Computed values

At the r2SCAN+rVV10 level, melt-quenched amorphous (SiO₂)₀.₆₆(CaO)₀.₃₄ (remark: a learned potential made the glass; this method failed its lab check; its conductivities tend to be low) shows a k_AF (T = 300 K) of 0.817 W/m-K and a thermal diffusivity at 300 K of 0.418 mm²/s. At the r2SCAN+rVV10 level, melt-quenched amorphous (ZnO)₀.₄₉₄(Ga₂O₃)₀.₁₇₆(SnO₂)₀.₁₆₅(WO₃)₀.₁₆₅ (remark: a learned potential made the glass; this method failed its lab check; its conductivities tend to be low) shows a k_AF (T = 300 K) of 0.707 W/m-K and a thermal diffusivity at 300 K of 0.282 mm²/s. At the r2SCAN+rVV10 level, melt-quenched amorphous Ge₂₄As₇Te₂₉Se₄₀ (at.%) (remark: a learned potential made the glass; this method failed its lab check; its conductivities tend to be low) shows a k_AF (T = 300 K) of 0.128 W/m-K and a thermal diffusivity at 300 K of 0.104 mm²/s. At the r2SCAN+rVV10 level, amorphous Al58Ti42 oxide (remark: a learned potential made the glass; this method failed its lab check; its conductivities tend to be low) shows a k_AF (T = 300 K) of 1.38 W/m-K and a thermal diffusivity at 300 K of 0.538 mm²/s. At the r2SCAN+rVV10 level, amorphous Ge47Se30Te23 (remark: a learned potential made the glass; this method failed its lab check; its conductivities tend to be low) shows a k_AF (T = 300 K) of 0.180 W/m-K and a thermal diffusivity at 300 K of 0.128 mm²/s. At the r2SCAN+rVV10 level, amorphous Ta58La42 oxide (remark: a learned potential made the glass; this method failed its lab check; its conductivities tend to be low) shows a k_AF (T = 300 K) of 0.686 W/m-K and a thermal diffusivity at 300 K of 0.311 mm²/s. According to r2SCAN+rVV10, melt-quenched amorphous (Al₂O₃)₀.₃₉₉(ZnO)₀.₅₁₇(SiO₂)₀.₀₈₄ (remark: a learned potential made the glass; this method failed its lab check; its conductivities tend to be low) has a k_AF (T = 300 K) of 0.976 W/m-K and a thermal diffusivity at 300 K of 0.395 mm²/s. At the r2SCAN+rVV10 level, amorphous Si72Y18Al10 oxide (remark: a learned potential made the glass; this method failed its lab check; its conductivities tend to be low) shows a k_AF (T = 300 K) of 0.797 W/m-K and a thermal diffusivity at 300 K of 0.430 mm²/s. According to r2SCAN+rVV10, melt-quenched amorphous (SiO₂)₀.₇₇₃(P₂O₅)₀.₁₅₃(Y₂O₃)₀.₀₇₄ (remark: a learned potential made the glass; this method failed its lab check; its conductivities tend to be low) has a k_AF (T = 300 K) of 0.759 W/m-K and a thermal diffusivity at 300 K of 0.424 mm²/s. According to r2SCAN+rVV10, amorphous Si66Ca34 oxynitride with 52% N (remark: a learned potential made the glass; this method failed its lab check; its conductivities tend to be low) has a k_AF (T = 300 K) of 0.954 W/m-K and a thermal diffusivity at 300 K of 0.470 mm²/s. At the r2SCAN+rVV10 level, melt-quenched amorphous Ge₁₃Te₅₅Se₃₂ (at.%) (remark: a learned potential made the glass; this method failed its lab check; its conductivities tend to be low) shows a k_AF (T = 300 K) of 0.128 W/m-K and a thermal diffusivity at 300 K of 0.109 mm²/s. According to r2SCAN+rVV10, amorphous Sn64W20Al16 oxide (remark: a learned potential made the glass; this method failed its lab check; its conductivities tend to be low) has a k_AF (T = 300 K) of 0.683 W/m-K and a thermal diffusivity at 300 K of 0.298 mm²/s. At the r2SCAN+rVV10 level, melt-quenched amorphous La₀.₃₆Si₀.₃₄Al₀.₃O₁.₃₂N₀.₂₃₃ (remark: a learned potential made the glass; this method failed its lab check; its conductivities tend to be low) shows a k_AF (T = 300 K) of 0.728 W/m-K and a thermal diffusivity at 300 K of 0.360 mm²/s.